Q: What does r²SCAN give for tetragonal Sr2GeO4 (space group I4/mmm) (300 K)?
A: The lattice thermal conductivity κL of an individual 100 nm crystallite along the a axis is 6.8 W/(m K), the κL along b in a single 100 nm grain is 6.8 W/(m K) and the κL ∥ c (within one 100 nm grain) is 4.7 W/(m K).

Q: What does r²SCAN give for monoclinic NbP2O7 (space group P21) (300 K)?
A: The lattice thermal conductivity κL of an individual 100 nm crystallite along the a axis is 2.3 W/(m K), the κL along b in a single 100 nm grain is 1.7 W/(m K) and the κL ∥ c (within one 100 nm grain) is 2.0 W/(m K).

Task: estimate the r²SCAN result for monoclinic SrAlTaO5 (space group C2/c) (600 K).
Answer: lattice thermal conductivity κL of an individual 100 nm crystallite along the a axis 2.2 W/(m K), κL along b in a single 100 nm grain 1.6 W/(m K) and κL ∥ c (within one 100 nm grain) 2.4 W/(m K)

Task: estimate the r²SCAN result for Zn2TeS (space group Cm) (at 300 K).
Answer: lattice thermal conductivity κL of an individual 100 nm crystallite along the a axis 4.1 W/(m K), κL along b in a single 100 nm grain 5.5 W/(m K) and κL ∥ c (within one 100 nm grain) 4.3 W/(m K)